orthorhombic lithium tantalate (LiTaO3) (Pnma, no. 62)
functional: DFT-r2SCAN
modulus of volume elasticity: 54 GPa
measured: LiTaO3 (trigonal, R3c): bulk modulus 126.36 GPa (298 K, Hill average of measured adiabatic single-crystal elastic constants)